{"formula": "Pa2H5", "sg": "Ibam", "xc": "r2SCAN", "Pa 6d contribution to N(E_F) in states per eV per Pa atom": 0.36, "Pa 5f contribution to N(E_F) in states per eV per Pa atom": 1.29, "H 1s contribution to N(E_F) in states per eV per H atom": 0.007}